DFT-PBEsol predicts that chrysoberyl-type BeCr2O4 (temperature: 300) (remark: without scattering by spins) has a κL in the highest-conductivity direction (BTE, PBEsol, 300 K) of 39.01 W m⁻¹ K⁻¹, a κl,avg (300 K, isotopically pure, BTE, PBEsol) of 34.70 W m⁻¹ K⁻¹, a κ_lat (a axis, 300 K, PBEsol BTE) of 32.32 W m⁻¹ K⁻¹, a BTE-calculated LTC parallel to the b axis at 300 K using the PBEsol functional of 31.42 W m⁻¹ K⁻¹ and a lattice thermal conductivity κl parallel to c at T = 300 K from Boltzmann transport calculations with the PBEsol functional of 39.01 W m⁻¹ K⁻¹.